Simulation summary

GeSi2O6 (space group C2), (001) surface; DFT (r2SCAN); surface ionization potential (IP): 8.85 eV
CsMnBiCl₆(11-20) surface (space group P312), 3.4 Å film; DFT (r2SCAN); surface ionization potential (IP): 6.09 eV
Mg₂Ta₂O₇(001) surface (space group P-1), top layer O, then O and Ta, from the bulk band edges; DFT (r2SCAN); surface ionization potential (IP): 8.14 eV
RbTmS₂(10-11) surface (space group R-3m), top layer a half-occupied layer of Rb, then S, from the bulk band edges; r2SCAN+rVV10 (remark: 4f levels left out); surface ionization potential (IP): 4.45 eV
Sr₂Ga₂S₅(100) surface (space group Pbca), top layer a half-occupied layer of Sr₂S₂, then S, from the bulk band edges; DFT (r2SCAN); surface ionization potential (IP): 5.30 eV
Zr₃SiO₈(001) surface (space group I-42m), top layer 2 O, then 2 Zr, from the bulk band edges; DFT (r2SCAN); surface ionization potential (IP): 7.96 eV
Sr₂HfS₄(201) surface (space group Pbam); DFT (r2SCAN); surface ionization potential (IP): 4.85 eV
RhTe₆Br₃(02-21) surface (space group R-3c), top layer 2 Te, then Te, from the bulk band edges; r2SCAN+rVV10; surface ionization potential (IP): 6.01 eV